DFT results

Compound & Space group & Functional & Remark & Result \\
\hline
hexagonal Co$_7$Rh & P-6m2 & r2SCAN & - & μ_0M_s 1.75 T; spin polarization of the density of states at the Fermi level -65 % \\
Zr5CoRu4 & P4/mmm & r2SCAN & - & μ_0M_s 0.091 T; spin polarization of the density of states at the Fermi level 29 % \\
Ca2EuIrO6 & R-3 & r2SCAN & - & μ_0M_s 0.35 T; spin polarization of the density of states at the Fermi level 100 % \\
tetragonal Ni$_6$AlAs & P4/mmm & r2SCAN & - & μ_0M_s 0.048 T; spin polarization of the density of states at the Fermi level -41 % \\
cubic TiVMoGa & F-43m & r2SCAN & - & μ_0M_s 0.044 T; spin polarization of the density of states at the Fermi level -12 % \\
orthorhombic KMgMoF$_6$ & Imma & r2SCAN+U & - & μ_0M_s 0.24 T \\
monoclinic Rb$_3$TiCl$_6$ & C2/c & r2SCAN+U+rVV10 & - & μ_0M_s 0.040 T \\
orthorhombic Cs$_2$VF$_6$ & Cmcm & r2SCAN+U & - & μ_0M_s 0.071 T \\
triclinic C$_{14}$H$_{12}$CoN$_2$O$_{10}$ & P-1 & r2SCAN+rVV10 & - & μ_0M_s 0.099 T \\
monoclinic Tl$_3$Cu$_2$CrF$_9$ & C2/m & r2SCAN+U & - & μ_0M_s 0.21 T; spin polarization of the density of states at the Fermi level -100 % \\
Cr2Co4P3 & P-6 & r2SCAN & the magnetic order is undecided & μ_0M_s 0.00 T; unsigned degree of spin polarisation at E$_F$ 0.00 %; FM stabilisation energy against the most favourable competing order -58 meV per magnetic atom \\
TiCr3Ni12 & P4/mmm & r2SCAN & - & μ_0M_s 0.44 T; spin polarization of the density of states at the Fermi level 86 % \\
cubic Sc$_2$CoZn & Fm-3m & r2SCAN & - & μ_0M_s 0.092 T; spin polarization of the density of states at the Fermi level 21 % \\
PaPuN2Se & I4mm & r2SCAN & - & μ_0M_s 0.63 T \\
triclinic EuNp(PO$_4$)$_2$ & P-1 & r2SCAN+U & - & μ_0M_s 0.80 T; spin polarization of the density of states at the Fermi level 100 % \\
Ti2CuZn & Fm-3m & r2SCAN & - & μ_0M_s 0.33 T; spin polarization of the density of states at the Fermi level 15 % \\
monoclinic TiV$_2$S$_6$ & C2/m & r2SCAN+rVV10 & - & μ_0M_s 0.14 T; spin polarization of the density of states at the Fermi level 76 % \\
hexagonal Zr$_2$WB$_6$ & P6/mmm & r2SCAN & - & μ_0M_s 0.064 T; spin polarization of the density of states at the Fermi level -7 % \\
tetragonal FeRh$_4$ZnGa$_2$ & P4/mmm & r2SCAN & - & μ_0M_s 0.50 T; spin polarization of the density of states at the Fermi level -9 % \\
GdCrCl6 & C2 & r2SCAN+U+rVV10 & - & μ_0M_s 0.22 T \\
tetragonal LiCe$_4$S$_5$ & I4/m & r2SCAN & - & μ_0M_s 0.23 T; spin polarization of the density of states at the Fermi level 33 % \\
triclinic LiPu$_4$F$_{10}$ & P-1 & r2SCAN & - & μ_0M_s 1.17 T; spin polarization of the density of states at the Fermi level 100 % \\
TlCuAlF6 & C2 & r2SCAN & - & μ_0M_s 0.084 T \\
MoF5 & C2/c & r2SCAN+U+rVV10 & - & μ_0M_s 0.15 T \\
Cs2AcF6 & P-62m & r2SCAN & - & μ_0M_s 0.062 T; spin polarization of the density of states at the Fermi level -100 % \\
Ga$_{3}$TcMg$_{2}$ & R$\bar{3}$m, No. 166 & r2SCAN & - & μ_0M_s 0.037 T; spin polarization of the density of states at the Fermi level 19 % \\
hexagonal MnCo$_5$Ge$_3$ & P6$_3$/mcm & r2SCAN & - & μ_0M_s 0.57 T; spin polarization of the density of states at the Fermi level -10 % \\
rhombohedral Y$_2$Fe$_7$ & R-3m & r2SCAN & - & μ_0M_s 1.32 T; spin polarization of the density of states at the Fermi level -47 % \\
tetragonal Sr$_3$FeTiO$_7$ & I4mm & r2SCAN+U & - & μ_0M_s 0.31 T; spin polarization of the density of states at the Fermi level 100 % \\
monoclinic CsCu$_2$GeF$_8$ & C2/m & r2SCAN & - & μ_0M_s 0.065 T \\
trigonal NiU$_2$O$_6$ & P321 & r2SCAN+U & - & μ_0M_s 0.065 T \\
triclinic Ni$_8$Pd$_2$Cu & P-1 & r2SCAN & - & μ_0M_s 0.60 T; spin polarization of the density of states at the Fermi level -73 % \\